Calculated properties

crystal	symmetry	method	formation energy [eV/atom]
PbBi2Po4	R-3m	r2SCAN+rVV10	-0.21